{"formula": "CaBi₂Te₄", "sg": "R3̄m", "xc": "HSE06 hybrid DFT", "theoretical monolayer band gap [eV]": 1.82}
{"formula": "CaSO₄·2H₂O", "sg": "C2/c", "xc": "r2SCAN+rVV10", "theoretical monolayer band gap [eV]": 5.91}
{"formula": "LiScI₄", "sg": "C2/m", "xc": "r2SCAN+rVV10", "theoretical monolayer band gap [eV]": 1.88, "theoretical minimum direct band gap of the monolayer [eV]": 1.89, "theoretical single-layer band gap including spin-orbit interaction [eV]": 1.62}
{"formula": "LuSeCl", "sg": "Pmmn", "xc": "HSE06 hybrid DFT", "theoretical monolayer band gap [eV]": 3.19}
{"formula": "Ca₂MgBr₆", "sg": "C2/m", "xc": "HSE06 hybrid DFT", "theoretical monolayer band gap [eV]": 6.06}
{"formula": "chromium sulfide chloride (CrSCl)", "sg": "Pmmn", "xc": "r2SCAN+rVV10", "theoretical monolayer band gap [eV]": 1.21, "theoretical smallest vertical gap between same-spin bands of the free-standing layer [eV]": 1.22}
{"formula": "ordered RuTe₁.₅Se₀.₅", "sg": "Pm", "xc": "r2SCAN+rVV10", "theoretical monolayer band gap [eV]": 0.73, "theoretical minimum direct band gap of the monolayer [eV]": 0.91, "theoretical single-layer band gap including spin-orbit interaction [eV]": 0.67}
{"formula": "KTl2TaBr8", "sg": "P-1", "xc": "HSE06 hybrid DFT", "theoretical monolayer band gap [eV]": 1.94}